Computed values

[DFT-r2SCAN] Sc4IrPt2 in R-3m: calculated band-gap energy = 0.00 eV
[DFT-r2SCAN] MgIn2O4 in Imma: frequency of the strongest IR mode = 375 cm^-1, infrared intensity IIR of the strongest IR-active phonon = 1124 km/mol, total infrared absorption intensity = 4407 km/mol, frequency of the highest polar LO mode = 656 cm^-1
[r2SCAN+rVV10] LiPbInCl₆ in P3̄1c: formation energy per atom = -1.59 eV/atom
[vdW-DF-cx] spinel ZnCr₂Se₄: Cr spin moment = 2.81 μB; vs expt.: ordered moment 3 μB (for Cr, 4.2 K)
[r2SCAN+U+rVV10] FeRhI₆ in P3̄1m: electron DOS effective mass = 5.3 m_e, 300 K effective density of conduction-band states NC = 3.1e+20 cm^-3, gap to the next-higher conduction band in the same spin channel = 0.00 eV, hole eff. mass = 1.3 m_e, density-of-states mass md* for holes = 2.0 m_e, NV (300 K) = 6.9e+19 cm^-3
[DFT-r2SCAN] ScHfCu4 in F-43m: Vzz(Sc) = 0.00 ×10²¹ V/m², Vzz(Hf) = 0.00 ×10²¹ V/m², Vzz(Cu) = -2.40 ×10²¹ V/m², asymmetry parameter η of the Cu EFG tensor = 0.00, magnitude of the Cu quadrupole coupling constant = 12.8 MHz, frequency of the uppermost Cu NQR line = 6.39 MHz
[DFT-r2SCAN] Li₃La₂V₄O₁₂ in P4₂/mmc: maximum atomic magnetic moment μ_max = 0.89 μB, μ0M = 0.00 T, magnitude of the spin polarisation P at the Fermi energy = 0.00 %, energetic preference for ferromagnetism over the lowest-lying alternative ordering = -31 meV per magnetic atom
[r2SCAN + SOC] potassium cyanamide (K₂CN₂) in C2/m, conduction electrons: S at carrier concentration 1e+18 cm⁻³ and T = 300 K = -449 μV/K, S at carrier concentration 1e+19 cm⁻³ and T = 300 K = -255 μV/K, S at carrier concentration 1e+20 cm⁻³ and T = 300 K = -93 μV/K, S at carrier concentration 1e+21 cm⁻³ and T = 300 K = -22 μV/K
[DFT-r2SCAN] BaZr0.619Sn0.381O3 in Pm-3m, random alloy: average nearest-neighbor distance d(Zr–O) = 2.10 Å, average nearest-neighbor distance d(Sn–O) = 2.07 Å
[DFT-r2SCAN] Sr₂IrSnN in P4/mmm: N_4d(EF) of Sr in states/(eV·Sr atom) = 0.25, N_5d(EF) of Ir in states/(eV·Ir atom) = 0.85, N_5s(EF) of Sn in states/(eV·Sn atom) = 0.052, N_5p(EF) of Sn in states/(eV·Sn atom) = 1.34, N_2p(EF) of N in states/(eV·N atom) = 0.22
[r2SCAN+rVV10] Hg2InBi5 in Cm: elongation of the equilibrium morphology = 1.02, particle flatness (Wulff model) = 1.017, surface area fraction of the dominant form on the equilibrium crystal shape = 24 %, surface energy weighted by Wulff facet area fractions = 0.43 J/m², formation energy E_f of 5 nm NPs = 0.197 eV/atom, degree of sphericity of the equilibrium crystal habit = 0.96
[r2SCAN+U] ZnCoMnF₆ in P3̄1c: fluorine 2p occupation number per atom = 5.8, centre of gravity of the occupied F 2p states with respect to the top of the valence band = -4.46 eV
[DFT-r2SCAN] TiPd₈Zn₂ in Immm: reflectivity (450 nm) = 65 %, reflectivity (550 nm) = 62 %, reflectivity (633 nm) = 64 %, reflectivity (650 nm) = 63 %
[LDA (VWN)] CsRbCa2P2 in P4mm: calculated band-gap energy = 1.29 eV
[r2SCAN + SOC] Mg2PN3 in Cmc21, electrons: S at carrier concentration 1e+18 cm⁻³ and T = 900 K = -572 μV/K, S at carrier concentration 1e+19 cm⁻³ and T = 900 K = -378 μV/K, S at carrier concentration 1e+20 cm⁻³ and T = 900 K = -217 μV/K, S at carrier concentration 1e+21 cm⁻³ and T = 900 K = -122 μV/K
[DFT-PBEsol] YSiO in R-3m, (11-20) surface, 3.8 Å film: surface electron affinity (EA) = 3.35 eV
[r2SCAN with HSE06 band edges] luzonite-type InGa3P4 in P-43m, In vacancy (remark: further charges may be stable): PL band width W(300 K) for hole capture by the -3 state = 0.22 eV
[DFT-r2SCAN] CoRh₂Ga₃ in P4/mmm: bare Drude plasma energy = 4.08 eV, lowest volume plasmon energy Ep = 19.74 eV, solar absorptance αs (opaque) = 47 %, daylight transmission at 10 nm thickness = 27 %, mean imaginary dielectric constant ε₂ due to interband transitions at wavelengths of 800 to 2500 nm = 27
[r2SCAN0] α-dicobalt silicide: Co spin moment = 1.82 μB
[r2SCAN+U] CsFeF₄ in P4/nmm: average QTAIM charge of Cs = 0.93 e, average QTAIM charge of Fe = 2.15 e, average QTAIM charge of F = -0.77 e
[r2SCAN+rVV10] Cs₃Ca₂Cl₇ in I4/mmm: volumetric mass density = 3.04 g/cc, energy above the convex hull of competing phases = 2 meV per atom, energy of cohesion = 3.96 eV/atom
[DFT-r2SCAN] CuAlSeS in I2₁2₁2₁: magnitude of the Al quadrupole coupling constant = 0.910 MHz, frequency of the uppermost Al NQR line = 0.260 MHz, Vzz(Se) = 9.39 ×10²¹ V/m², asymmetry parameter η of the Se EFG tensor = 0.91, Vzz(S) = -4.65 ×10²¹ V/m², asymmetry parameter η of the S EFG tensor = 0.64
[MGGAC] H₂ScBr₅ in P1: calculated band-gap energy = 3.50 eV
[DFT-r2SCAN] sodalite-type Ca₄Al₆O₁₂S in I4̄3m (remark: signs depend on the cell's orientation): bare electronic contribution to r41 = 0.31 pm/V